{"compound": "C12H21NO2", "space_group": "#2", "method": "r2SCAN+rVV10", "minimum hydrogen–oxygen bond distance d_min [Å]": 0.99, "minimum carbon–hydrogen bond distance d_min [Å]": 1.09, "minimum carbon–oxygen bond distance d_min [Å]": 1.22, "minimum carbon–nitrogen bond distance d_min [Å]": 1.28}
{"compound": "Ta4BP", "space_group": "#124", "method": "DFT-r2SCAN", "remark": "metallic, and in good metals electrons carry most of the heat", "Pugh ratio (K/G)": 1.75, "longitudinal wave speed cL [km s⁻¹]": 5.46, "transverse sound velocity [km s⁻¹]": 3.11, "average sound velocity [km s⁻¹]": 3.46, "Debye temperature [K]": 422, "κ_min [W/(m K)]": 1.1}
{"compound": "amorphous Ta0.54Si0.18Hf0.17Al0.11O2.215", "method": "DFT-r2SCAN", "remark": "a learned potential made the glass", "static dielectric constant ε0": 13.130}
{"compound": "Ba2Cu2RhF12", "space_group": "P-1", "method": "DFT-r2SCAN", "24 component of the elastic stiffness tensor in Voigt notation [GPa]": 6.6, "25 component of the elastic stiffness tensor in Voigt notation [GPa]": 0.6, "26 component of the elastic stiffness tensor in Voigt notation [GPa]": -6.9, "34 component of the elastic stiffness tensor in Voigt notation [GPa]": -0.5, "35 component of the elastic stiffness tensor in Voigt notation [GPa]": 2.3, "36 component of the elastic stiffness tensor in Voigt notation [GPa]": -4.6}
{"compound": "MgNi4CoO8", "space_group": "#2", "method": "r2SCAN+U", "hole effective mass at 18° from the b axis [m_0]": 1.0, "hole effective mass at 14° from the a axis [m_0]": 2.9, "hole effective mass at 9° from the c* axis [m_0]": 4.9}
{"compound": "ZnRhSnS4", "space_group": "Imma", "method": "DFT-r2SCAN", "theoretical band gap including spin-orbit coupling [eV]": 0.00}
{"compound": "Ni20InSn2B6", "space_group": "#225", "method": "DFT-r2SCAN", "ΔHf [eV atom⁻¹]": -0.3}
{"compound": "Hf2V3Ir", "space_group": "#166", "method": "DFT-r2SCAN", "ρλ product along the least favorable axis [×10⁻¹⁶ Ω m²]": 23.4}
{"compound": "PbGa4S7", "space_group": "#7", "method": "DFT-r2SCAN", "number of electrons in occupied 3p states per S atom": 4.6, "sulfur 3p band centre (filled states only, valence band top at zero) [eV]": -2.09}
{"compound": "hexagonal dicerium trioxide", "method": "DFT-r2SCAN", "ΔHf [eV atom⁻¹]": -3.6, "observed": "formation enthalpy -3.7233 eV/atom (hexagonal, 298.15 K, oxygen bomb calorimetry)"}
{"compound": "Nb8CuNi3Ga12", "space_group": "#166", "method": "DFT-r2SCAN", "mass density [g/cc]": 8.620, "average distance from each atom to its closest neighbor [Å]": 2.587, "unit-cell edge length a [Å]": 10.13, "c [Å]": 11.82, "d_avg (Ga site to first-shell neighbours) [Å]": 2.641}
{"compound": "MgZr3Ru2", "space_group": "#123", "method": "DFT-r2SCAN", "electron population outside the atomic regions per formula unit": 0.95}